Computed values

Sc4AgZnGa2 (R-3m) by r²SCAN (remark: metallic, and in good metals electrons carry most of the heat) -> Pugh ratio (K/G) 1.79, longitudinal speed of sound 5.28 km s⁻¹, transverse wave speed c<sub>T</sub> 2.99 km s⁻¹, average sound speed v<sub>avg</sub> 3.33 km s⁻¹, T<sub>Debye</sub> 371 K, lower limit of lattice thermal conductivity 0.88 W/(m K)
Pd<sub>2</sub>SeS (P-4m2) by r²SCAN -> Pugh ratio (K/G) 5.82, longitudinal speed of sound 4.29 km s⁻¹, transverse wave speed c<sub>T</sub> 1.60 km s⁻¹, average sound speed v<sub>avg</sub> 1.82 km s⁻¹, T<sub>Debye</sub> 199 K, lower limit of lattice thermal conductivity 0.56 W/(m K)
Ti3FePd12 (P4/mmm) by r²SCAN (remark: metallic, and in good metals electrons carry most of the heat) -> Pugh ratio (K/G) 2.12, longitudinal speed of sound 5.50 km s⁻¹, transverse wave speed c<sub>T</sub> 2.96 km s⁻¹, average sound speed v<sub>avg</sub> 3.30 km s⁻¹, T<sub>Debye</sub> 402 K, lower limit of lattice thermal conductivity 1.1 W/(m K)
double perovskite Ba<sub>2</sub>NiMoO<sub>6</sub> by r²SCAN+U -> Pugh ratio (K/G) 1.87, longitudinal speed of sound 6.08 km s⁻¹, transverse wave speed c<sub>T</sub> 3.40 km s⁻¹, average sound speed v<sub>avg</sub> 3.78 km s⁻¹, T<sub>Debye</sub> 477 K, lower limit of lattice thermal conductivity 1.3 W/(m K)
BaPt<sub>4</sub>Al<sub>4</sub> (I4/m) by r²SCAN (remark: metallic, and in good metals electrons carry most of the heat) -> Pugh ratio (K/G) 3.36, longitudinal speed of sound 4.10 km s⁻¹, transverse wave speed c<sub>T</sub> 1.89 km s⁻¹, average sound speed v<sub>avg</sub> 2.13 km s⁻¹, T<sub>Debye</sub> 235 K, lower limit of lattice thermal conductivity 0.60 W/(m K)
FeRuP<sub>2</sub> (Pmc2<sub>1</sub>) by r²SCAN (remark: metallic, and in good metals electrons carry most of the heat) -> Pugh ratio (K/G) 1.63, longitudinal speed of sound 6.92 km s⁻¹, transverse wave speed c<sub>T</sub> 4.02 km s⁻¹, average sound speed v<sub>avg</sub> 4.46 km s⁻¹, T<sub>Debye</sub> 574 K, lower limit of lattice thermal conductivity 1.6 W/(m K)
Ba2AgN (R3m) by r²SCAN+rVV10 -> Pugh ratio (K/G) 2.55, longitudinal speed of sound 3.01 km s⁻¹, transverse wave speed c<sub>T</sub> 1.53 km s⁻¹, average sound speed v<sub>avg</sub> 1.71 km s⁻¹, T<sub>Debye</sub> 167 K, lower limit of lattice thermal conductivity 0.36 W/(m K)
Mg<sub>2</sub>NiP (Amm2) by r²SCAN (remark: metallic, and in good metals electrons carry most of the heat) -> Pugh ratio (K/G) 2.13, longitudinal speed of sound 6.08 km s⁻¹, transverse wave speed c<sub>T</sub> 3.27 km s⁻¹, average sound speed v<sub>avg</sub> 3.65 km s⁻¹, T<sub>Debye</sub> 430 K, lower limit of lattice thermal conductivity 1.1 W/(m K)
Mo<sub>3</sub>AlB<sub>4</sub> (Pmmm) by r²SCAN (remark: metallic, and in good metals electrons carry most of the heat) -> Pugh ratio (K/G) 1.64, longitudinal speed of sound 8.23 km s⁻¹, transverse wave speed c<sub>T</sub> 4.77 km s⁻¹, average sound speed v<sub>avg</sub> 5.29 km s⁻¹, T<sub>Debye</sub> 728 K, lower limit of lattice thermal conductivity 2.1 W/(m K)
CaPd<sub>4</sub>In<sub>8</sub> (I4/mmm) by r²SCAN (remark: metallic, and in good metals electrons carry most of the heat) -> Pugh ratio (K/G) 2.44, longitudinal speed of sound 3.99 km s⁻¹, transverse wave speed c<sub>T</sub> 2.06 km s⁻¹, average sound speed v<sub>avg</sub> 2.30 km s⁻¹, T<sub>Debye</sub> 250 K, lower limit of lattice thermal conductivity 0.60 W/(m K)
MgMnGaO<sub>4</sub> (P4<sub>1</sub>22) by r²SCAN+U -> Pugh ratio (K/G) 2.32, longitudinal speed of sound 7.46 km s⁻¹, transverse wave speed c<sub>T</sub> 3.91 km s⁻¹, average sound speed v<sub>avg</sub> 4.37 km s⁻¹, T<sub>Debye</sub> 592 K, lower limit of lattice thermal conductivity 1.8 W/(m K)
Sc6SnP2S3 (C2/m) by r²SCAN (remark: metallic, and in good metals electrons carry most of the heat) -> Pugh ratio (K/G) 1.58, longitudinal speed of sound 6.54 km s⁻¹, transverse wave speed c<sub>T</sub> 3.83 km s⁻¹, average sound speed v<sub>avg</sub> 4.25 km s⁻¹, T<sub>Debye</sub> 471 K, lower limit of lattice thermal conductivity 1.1 W/(m K)
Ba<sub>2</sub>AuZn<sub>2</sub> (C2/m) by r²SCAN (remark: metallic, and in good metals electrons carry most of the heat) -> Pugh ratio (K/G) 3.34, longitudinal speed of sound 2.50 km s⁻¹, transverse wave speed c<sub>T</sub> 1.15 km s⁻¹, average sound speed v<sub>avg</sub> 1.30 km s⁻¹, T<sub>Debye</sub> 123 K, lower limit of lattice thermal conductivity 0.27 W/(m K)
Sr3Fe2HfO9 (P-3m1) by r²SCAN+U (remark: metallic, and in good metals electrons carry most of the heat) -> Pugh ratio (K/G) 1.69, longitudinal speed of sound 6.79 km s⁻¹, transverse wave speed c<sub>T</sub> 3.91 km s⁻¹, average sound speed v<sub>avg</sub> 4.34 km s⁻¹, T<sub>Debye</sub> 561 K, lower limit of lattice thermal conductivity 1.5 W/(m K)
C<sub>14</sub>H<sub>28</sub>Co<sub>3</sub>N<sub>6</sub>O<sub>20</sub>P<sub>4</sub> (P-1) by r²SCAN+rVV10 -> Pugh ratio (K/G) 1.97, longitudinal speed of sound 4.63 km s⁻¹, transverse wave speed c<sub>T</sub> 2.54 km s⁻¹, average sound speed v<sub>avg</sub> 2.84 km s⁻¹, T<sub>Debye</sub> 406 K, lower limit of lattice thermal conductivity 1.2 W/(m K)
ScZnGe<sub>2</sub> (I4/mmm) by r²SCAN (remark: metallic, and in good metals electrons carry most of the heat) -> Pugh ratio (K/G) 1.85, longitudinal speed of sound 4.93 km s⁻¹, transverse wave speed c<sub>T</sub> 2.77 km s⁻¹, average sound speed v<sub>avg</sub> 3.08 km s⁻¹, T<sub>Debye</sub> 355 K, lower limit of lattice thermal conductivity 0.87 W/(m K)